Computed values

formula	symmetry	theory	result
TiFeCoZn	Pmmm	DFT (r2SCAN)	Im ε_inter at ħω = 3 eV 20; Im ε_inter at ħω = 5 eV 7.4
Ga9Cu2Sc3	Immm, no. 71	DFT (r2SCAN)	Im ε_inter at ħω = 3 eV 21; Im ε_inter at ħω = 5 eV 8.7
Sn3AlSr4	Pmm2, no. 25	DFT (r2SCAN)	Im ε_inter at ħω = 0.5 eV 5.3; Im ε_inter at ħω = 0.75 eV 6.3; Im ε_inter at ħω = 1 eV 10; Im ε_inter at ħω = 1.25 eV 9.7; Im ε_inter at ħω = 1.5 eV 11; Im ε_inter at ħω = 2 eV 13
Sc11Ru4	Fm-3m	DFT (r2SCAN)	Im ε_inter at ħω = 0.5 eV 86; Im ε_inter at ħω = 0.75 eV 40; Im ε_inter at ħω = 1 eV 22; Im ε_inter at ħω = 1.25 eV 19; Im ε_inter at ħω = 1.5 eV 16; Im ε_inter at ħω = 2 eV 21
Pt2Ca3As3	Cmcm, no. 63	DFT (r2SCAN)	Im ε_inter at ħω = 3 eV 11; Im ε_inter at ħω = 5 eV 6.4
AlGaIr4Sc2	P4/mmm, no. 123	DFT (r2SCAN)	Im ε_inter at ħω = 0.5 eV 38; Im ε_inter at ħω = 0.75 eV 31; Im ε_inter at ħω = 1 eV 36; Im ε_inter at ħω = 1.25 eV 36; Im ε_inter at ħω = 1.5 eV 34; Im ε_inter at ħω = 2 eV 30
Rh2Ni2Ti3	C2/m, no. 12	DFT (r2SCAN)	Im ε_inter at ħω = 0.5 eV 67; Im ε_inter at ħω = 0.75 eV 63; Im ε_inter at ħω = 1 eV 40; Im ε_inter at ħω = 1.25 eV 33; Im ε_inter at ħω = 1.5 eV 34; Im ε_inter at ħω = 2 eV 32
Ni5CrSb	P4/mmm, no. 123	DFT (r2SCAN)	Im ε_inter at ħω = 3 eV 15; Im ε_inter at ħω = 5 eV 7.7
Sc3IrGa5	Amm2	DFT (r2SCAN)	Im ε_inter at ħω = 3 eV 18; Im ε_inter at ħω = 5 eV 10
Ga2Zn2Mg2Sr	R-3m, no. 166	DFT (r2SCAN)	Im ε_inter at ħω = 0.5 eV 16; Im ε_inter at ħω = 0.75 eV 12; Im ε_inter at ħω = 1 eV 20; Im ε_inter at ħω = 1.25 eV 20; Im ε_inter at ħω = 1.5 eV 25; Im ε_inter at ħω = 2 eV 23
Ga3Zn3Hf2	Pmmm, no. 47	DFT (r2SCAN)	Im ε_inter at ħω = 3 eV 23; Im ε_inter at ħω = 5 eV 11
AlWIr2	P4/mmm, no. 123	DFT (r2SCAN)	Im ε_inter at ħω = 3 eV 20; Im ε_inter at ħω = 5 eV 13
Heusler LuNi2Sn	Fm-3m	DFT (r2SCAN)	Im ε_inter at ħω = 3 eV 8.9; Im ε_inter at ħω = 5 eV 11
Zn2Au4Hf	R-3m, no. 166	DFT (r2SCAN)	Im ε_inter at ħω = 3 eV 7.0; Im ε_inter at ħω = 5 eV 7.1
GaZn2MgY4	R-3m, no. 166	DFT (r2SCAN)	Im ε_inter at ħω = 3 eV 13; Im ε_inter at ħω = 5 eV 5.2
Zn3Pd2Rh	P4/mmm, no. 123	DFT (r2SCAN)	Im ε_inter at ħω = 3 eV 9.9; Im ε_inter at ħω = 5 eV 5.9